## barium iridium oxide (Ba2Ir3O9) (I23, #197)
r2SCAN results
magnetic moment per formula unit: 0.00 μB

## Ca2EuPd4As4 (Pmmm)
r2SCAN results
net moment per formula unit: 0.00 μB

## AgScSe2 (P-3m1)
r2SCAN results
magnetic moment per formula unit: 0.00 μB

## Rb2LiGdH6 (Fm-3m)
r2SCAN results
net moment per formula unit: 0.00 μB

## molybdenum manganese antimonide (MoMnSb2) (P2_1/m, #11)
r2SCAN+rVV10 results
total magnetic moment per formula unit: 0.00 μB

## Cd3AsI2Cl (Pm, #6)
r2SCAN+rVV10 results
magnetic moment: 0.00 μB per formula unit

## silver magnesium gallium sulfide (AgMg2GaS4) (I-42m, #121)
r2SCAN+rVV10 results
total magnetic moment: 0.00 μB per formula unit

## iron copper sulfide (FeCuS3) (R-3, #148)
HSEsol results
magnetic moment: 0.00 μB/formula unit

## Ta13VB4C12 (P-3m1, #164)
r2SCAN results
total spin moment: 0.00 μB per formula unit

## MgAl3SiAs5 (C222_1, #20)
r2SCAN results
net magnetic moment: 0.00 μB/formula unit

## Cd2Cr2O5 (C2/m)
r2SCAN+U results
magnetic moment: 0.00 μB per formula unit

## rubidium sodium molybdenum fluoride (RbNaMoF6) (P312, #149)
LDA results
remark: another spin order may be lower
net moment: 2.00 μB per formula unit